We ran DFT-r2SCAN on BaFe2S3 [Amm2] and found that its density is 4.26 g/cm³ and its cohesive energy is 4.61 eV/atom. We ran DFT-PBEsol on VWC [No. 31] and found that its longitudinal speed of sound in a polycrystal is 6.653 km/s, its transverse speed of sound in a polycrystal is 3.740 km/s and its elastic Debye temperature is 550.0 K. We ran DFT-PBE on Cs3GaICl5 [No. 216] and found that its density is 3.18 g/cm³, its energy above competing phases is 59 meV/atom and its cohesive energy is 2.93 eV/atom. We ran DFT-r2SCAN on NaPrTc2O6 [No. 155] and found that its volume is 11.8 Å³ per atom. We ran r²SCANh on ZnBe2O3 [Imm2] and found that its volume is 8.2 Å³ per atom. We ran HSE06@PBE on zinc-blende beryllium sulfide (+1% uniaxial strain along [110], other dimensions held) and found that its calculated band gap is 4.01 eV. Experimentally, unstrained BeS (F-43m) has a band gap of 5.5 eV. When Zn2Hf5O11F2 [No. 1] is calculated with PBEsol, quasi-harmonic to first order, the mean linear thermal expansion at 300 K by PBEsol is 8.2 10⁻⁶/K, the mean linear thermal expansion from 300 to 1000 K by PBEsol is 9.5 10⁻⁶/K, the mean Grüneisen parameter at 300 K by PBEsol is 1.53 and the thermal pressure coefficient at 300 K by PBEsol is 4.44 MPa/K. When β-arsenic tritelluride [No. 166] (temperature: 600) is calculated with a constant relaxation time in r²SCAN with spin-orbit coupling, the Seebeck coefficient without doping at 600 K is -2 μV/K. We ran DFT-HSE06 on antifluorite sodium oxide and found that its calculated least direct gap is 3.50 eV. When TiCoCu2 [No. 99] is calculated with DFT (LDA), the volume is 11.7 Å³ per atom. When HfSiC2 [No. 156] (-0.8% biaxial strain in the (0001) plane) is calculated with revPBE, the hole mass (harmonic mean over directions) is 0.700 m_e, the energy relative to the unstrained cell is 1.405 meV/atom and the mean in-plane stress, positive in tension is -2.035 GPa. When quartz-type BPO4 [P3121] (compare: structure) is calculated with PBEsol against the same structure, the energy in PBEsol above the lower structure in its try's report is 32 meV per atom. We ran DFT-r2SCAN on GdPtCd [No. 189] and found that its formation energy is -0.92 eV per atom. When CoPt2Se4 [No. 227] is calculated with PBEsol+Gutzwiller, the mass enhancement by the Gutzwiller approximation is 1.21, the electronic heat capacity coefficient γ by the Gutzwiller approximation, per formula unit is 12.1 mJ/(mol K²) and the root-mean-square local moment along one axis by the Gutzwiller approximation, on the most magnetic site is 1.47 μB. We ran AM05 on Ag3TeS3Cl [R3m] and found that its hole mass (harmonic mean over directions) is 0.928 m_e. When KNaP3 [Fmmm] is calculated with DFT-HSE06, the calculated band gap is 0.94 eV. When BaMg2Sb2 [No. 164] (at 4.5 GPa) is calculated with DFT-PBEsol, the change in volume is -8.905 %. We ran DFT-PBEsol on ZrTiInC [No. 187] and found that its calculated band gap is 0.00 eV. When Cs2GeI2Cl2 [Fmm2] is calculated with r²SCAN+rVV10, the density is 3.99 g/cm³, the energy above competing phases is -14 meV/atom and the cohesive energy is 3.10 eV/atom. We ran DFT-HSE06 on LiLa2FeO6 [No. 148] and found that its calculated least direct gap is 2.86 eV. When HfNbSb [No. 62] is calculated with DFT-r2SCAN, the density is 10.58 g/cm³, the energy above competing phases is -9 meV/atom, the cohesive energy is 5.60 eV/atom and the states at Fermi level is 0.45 per eV per atom. We ran PBE0@PBE on a (010)-oriented surface of GaAl2AsSb2 [No. 44] (19.1 Å film) and found that its surface ionization energy is 5.49 eV. We ran WC on MgGeN2 [P3m1] (+0.8% biaxial strain in the (0001) plane) and found that its volume is 12.2 Å³ per atom. We ran DFT-HSE06 on CuInAl4S8 [No. 160] and found that its calculated least direct gap is 2.02 eV. We ran DFT-r2SCAN on CsReN2S [Pbcm] and found that its density is 4.85 g/cm³ and its cohesive energy is 4.65 eV/atom. When Ge2ZrHfO6 [No. 123] is calculated with DFT (LDA) (remark: doubtful), the mean electron effective mass is 0.28 electron masses. We ran r²SCAN+D4 on Hf2ZrO6 [No. 162] and found that its density is 7.09 g/cm³. We ran DFT-r2SCAN on LiTiIr2 [I4/mmm] and found that its density is 13.55 g/cm³, its energy above competing phases is 40 meV/atom, its cohesive energy is 5.80 eV/atom and its states at Fermi level is 0.52 per eV per atom. When 2H-tungsten diselenide (+0.75% biaxial strain in the (0001) plane) is calculated with PBE0, the calculated band gap is 2.14 eV. In experiments on unstrained WSe2 (P63/mmc), the band gap is 1.2 eV (indirect). We ran PET-OMat-S (machine-learned potential) on LuN2 [No. 225] and found that its lowest optical phonon at the zone centre (negative if imaginary) is 309.6 cm⁻¹. We ran DFT-PBEsol on AlB5N6 [No. 157] and found that its hole mass (harmonic mean over directions) is 0.748 m_e, its shear modulus (Hill average) is 276.2 GPa, its Young's modulus (Hill average) is 652.3 GPa, its highest zone-centre vibration of the computed cell is 1051 cm⁻¹, its energy of mixing from AlN and BN in the P63mc structure is 133.6 meV/atom and its Poisson's ratio (Hill average) is 0.181. When ordered Zr0.5Ti0.5N [No. 123] (1 + 1 superlattice) is calculated with DFT-r2SCAN, the resistivity at 300 K is 26.0 μΩ cm.